Calculated properties

Calculations on CuTmS2 [Pnma, No. 62] (at a temperature of 300 K) with r²SCAN yield a lattice contribution to the thermal conductivity of 2.1 W/(m K), an isotopically pure lattice thermal conductivity of 2.1 W/(m K), a lattice thermal conductivity of a polycrystal with 100 nm grains of 1.5 W/(m K), a thermal diffusivity of the lattice of 1.1 mm²/s, a volumetric heat capacity at constant volume of 1.93 MJ/(m³ K) and a mode-heat-capacity-weighted average anharmonic linewidth as a percentage of frequency of 4.5.

Calculations on BaLaAgS3 [Pnma] (at 300 K) with r²SCAN+rVV10 yield a phonon thermal conductivity along the a axis of 1.2 W/(m K), a b-direction phonon thermal conductivity kph of 2.6 W/(m K) and a κph ∥ c of 1.2 W/(m K).

With r²SCAN, we obtain for LaBS3 [Pna2_1, No. 33] (at a temperature of 300 K) a phonon thermal conductivity along the a axis of 1.1 W/(m K), a b-direction phonon thermal conductivity kph of 1.6 W/(m K) and a κph ∥ c of 2.1 W/(m K).

Calculations on CaLiSb [Pnma, No. 62] (at a temperature of 300 K) with r²SCAN yield a phonon thermal conductivity along the a axis of 4.2 W/(m K), a b-direction phonon thermal conductivity kph of 4.3 W/(m K) and a κph ∥ c of 2.9 W/(m K).

Calculations on barium indate [Pmm2, No. 25] (at a temperature of 300 K) with r²SCAN yield a lattice contribution to the thermal conductivity of 2.5 W/(m K), an isotopically pure lattice thermal conductivity of 2.5 W/(m K), a lattice thermal conductivity of a polycrystal with 100 nm grains of 1.9 W/(m K), a thermal diffusivity of the lattice of 1.2 mm²/s, a volumetric heat capacity at constant volume of 2.13 MJ/(m³ K) and a mode-heat-capacity-weighted average anharmonic linewidth as a percentage of frequency of 4.3.

With r²SCAN, we obtain for CrSmS3 [Pnma, No. 62] (at a temperature of 300 K) a lattice contribution to the thermal conductivity of 4.4 W/(m K), an isotopically pure lattice thermal conductivity of 4.5 W/(m K), a lattice thermal conductivity of a polycrystal with 100 nm grains of 3.1 W/(m K), a thermal diffusivity of the lattice of 2.2 mm²/s, a volumetric heat capacity at constant volume of 1.99 MJ/(m³ K) and a mode-heat-capacity-weighted average anharmonic linewidth as a percentage of frequency of 1.2.

With r²SCAN+rVV10, we obtain for CuGeS3 [P21/m] (at 600 K) (remark: metallic, and in good metals electrons carry most of the heat; the lattice part leaves out scattering by electrons, so may be too high) a lattice contribution to the thermal conductivity of 2.8 W/(m K), an isotopically pure lattice thermal conductivity of 2.9 W/(m K), a lattice thermal conductivity of a polycrystal with 100 nm grains of 2.3 W/(m K), a thermal diffusivity of the lattice of 1.4 mm²/s, a volumetric heat capacity at constant volume of 1.96 MJ/(m³ K) and a mode-heat-capacity-weighted average anharmonic linewidth as a percentage of frequency of 4.0.

With r²SCAN, we obtain for zirconia [Pnma, No. 62] (at a temperature of 300 K) a lattice contribution to the thermal conductivity of 15 W/(m K), an isotopically pure lattice thermal conductivity of 16 W/(m K), a lattice thermal conductivity of a polycrystal with 100 nm grains of 9.0 W/(m K), a thermal diffusivity of the lattice of 6.0 mm²/s, a volumetric heat capacity at constant volume of 2.59 MJ/(m³ K) and a mode-heat-capacity-weighted average anharmonic linewidth as a percentage of frequency of 1.6. When ZrO2 (cubic, Fm-3m) is measured, the thermal conductivity is 2 W/(m K) (ceramic).

Calculations on Ti2FeMnO6 [P1, No. 1] (at a temperature of 600 K) with r²SCAN+U yield a phonon thermal conductivity along the a axis of 4.0 W/(m K), a b-direction phonon thermal conductivity kph of 4.0 W/(m K) and a κph ∥ c of 3.7 W/(m K).

Calculations on SrGeOS2 [P2_12_12_1, No. 19] (at a temperature of 600 K) with r²SCAN yield a lattice contribution to the thermal conductivity of 0.83 W/(m K), an isotopically pure lattice thermal conductivity of 0.84 W/(m K), a lattice thermal conductivity of a polycrystal with 100 nm grains of 0.75 W/(m K), a thermal diffusivity of the lattice of 0.49 mm²/s, a volumetric heat capacity at constant volume of 1.70 MJ/(m³ K) and a mode-heat-capacity-weighted average anharmonic linewidth as a percentage of frequency of 6.3.

Calculations on MgCa2O3 [P-3m1, No. 164] (at a temperature of 300 K) with r²SCAN yield a lattice contribution to the thermal conductivity of 11 W/(m K), an isotopically pure lattice thermal conductivity of 11 W/(m K), a lattice thermal conductivity of a polycrystal with 100 nm grains of 8.3 W/(m K), a thermal diffusivity of the lattice of 3.9 mm²/s, a volumetric heat capacity at constant volume of 2.76 MJ/(m³ K) and a mode-heat-capacity-weighted average anharmonic linewidth as a percentage of frequency of 2.1.

Calculations on inverse trirutile WCr2O6 (at a temperature of 300 K) with r²SCAN+U yield a phonon thermal conductivity along the a axis of 26 W/(m K), a b-direction phonon thermal conductivity kph of 26 W/(m K) and a κph ∥ c of 28 W/(m K).

With r²SCAN+rVV10, we obtain for Bi2TeSe2 [R3m, No. 160] (at a temperature of 300 K) a phonon thermal conductivity along the a axis of 2.1 W/(m K), a b-direction phonon thermal conductivity kph of 2.1 W/(m K) and a κph ∥ c of 0.66 W/(m K). As measured, Bi2TeSe2 (R-3m) has a thermal conductivity of 1.45 W/(m K) (total, n-type) and a thermal conductivity of 1.45 W/(m K) (n-type).

Calculations on SnCa2S4 [Cmmm, No. 65] (at a temperature of 300 K) with r²SCAN+rVV10 yield a lattice contribution to the thermal conductivity of 6.4 W/(m K), an isotopically pure lattice thermal conductivity of 6.5 W/(m K), a lattice thermal conductivity of a polycrystal with 100 nm grains of 4.2 W/(m K), a thermal diffusivity of the lattice of 4.2 mm²/s, a volumetric heat capacity at constant volume of 1.52 MJ/(m³ K) and a mode-heat-capacity-weighted average anharmonic linewidth as a percentage of frequency of 1.5.

With r²SCAN+rVV10, we obtain for Al2CaTe4 [P4/nbm, No. 125] (at a temperature of 600 K) a lattice contribution to the thermal conductivity of 0.91 W/(m K), an isotopically pure lattice thermal conductivity of 0.92 W/(m K), a lattice thermal conductivity of a polycrystal with 100 nm grains of 0.76 W/(m K), a thermal diffusivity of the lattice of 0.70 mm²/s, a volumetric heat capacity at constant volume of 1.30 MJ/(m³ K) and a mode-heat-capacity-weighted average anharmonic linewidth as a percentage of frequency of 5.6.

With r²SCAN, we obtain for rhombohedral lanthanum gallate (at a temperature of 300 K) a lattice contribution to the thermal conductivity of 3.4 W/(m K), an isotopically pure lattice thermal conductivity of 3.4 W/(m K), a lattice thermal conductivity of a polycrystal with 100 nm grains of 3.1 W/(m K), a thermal diffusivity of the lattice of 1.2 mm²/s, a volumetric heat capacity at constant volume of 2.84 MJ/(m³ K) and a mode-heat-capacity-weighted average anharmonic linewidth as a percentage of frequency of 3.8.